Calculated properties

Formula, Symmetry, Case, Functional, Remark, Net moment [μB/atom]
RbCuScCl6, C2, -, r²SCAN+rVV10, -, 0.11
LaNpSn₆, P4/mmm, -, r2SCAN meta-GGA, -, 0.00
Ca₂CrWO₆, P1̄, -, r²SCAN+U, -, 0.00
CoNiInSb, Pmma, +1.5% biaxial strain in the (100) plane, HSE06 hybrid DFT, "doubtful: the cells may be in different spin or electronic states, so their differences needn't come from the stated change", 0.36
Pr₃Th₄N₇, R3, -, r2SCAN meta-GGA, 4f moments left out, 0.00
ScSbMn2O6, R3, -, r2SCAN meta-GGA, not the ground state, 1.00
BaCu₂O₃, Cmmm, -, r2SCAN meta-GGA, -, 0.00
LaF2, P63/mmc, -, HSE06+D3, -, 0.00
La₃In₅O₁₂, Ia3̄d, -, r²SCAN+rVV10, -, 0.00
EuPd₂Al₃, P6/mmm, -, r2SCAN meta-GGA, -, 1.19
Li₂PdO₃, C2/m, -, HSE06 hybrid DFT, -, 0.00
Zr₃GeO₈, I4̄2m, -, r²SCANh, -, 0.00
SnAs, R3m, -, r²SCAN+rVV10, -, 0.00
TiCr3Ni12, P4/mmm, -, r2SCAN meta-GGA, -, 0.42
Cu₂MgV₂O₈, C2/m, -, r2SCAN meta-GGA, -, 0.00
Li4HgCdSn2S8, P1, -, r²SCAN+rVV10, -, 0.00
sulvanite Cu3VS4, P-43m, -, r2SCAN meta-GGA, -, 0.00
CaY2MoO6, P1, -, r²SCAN+U, -, 0.00
Fe₃Ni₂Rh, Cmmm, -, r2SCAN meta-GGA, -, 1.83
CeYbS3, Cmcm, -, r2SCAN meta-GGA, -, 0.00
BaNi₃FeO₈, C2/m, -, r²SCAN+U, -, 0.00
CePdP, P63/mmc, -, r2SCAN meta-GGA, -, 0.34
Mn₃Pt₁₂Al, P4/mmm, -, r2SCAN meta-GGA, -, 0.86
Mg₆SeS₅, C2/m, -, r2SCAN meta-GGA, -, 0.00
PbSc₃Te₆, C2/m, -, DFT (PBEsol), -, 0.00
HfCoIrGa, F-43m, -, r2SCAN meta-GGA, -, 0.00
CuMn3O7, P-1, -, r²SCAN+U, -, 0.73
LiCuMg5NiO8, Immm, -, r²SCAN+U, -, 0.00
TiV₂In, Fm3̄m, -, r2SCAN meta-GGA, -, 0.20
AlS, P2/m, -, r2SCAN meta-GGA, -, 0.00
MnS6Br2, C2/m, -, r²SCAN+rVV10, -, 0.00
Cu₃Se₂, P4̄2₁m, -, r2SCAN meta-GGA, -, 0.11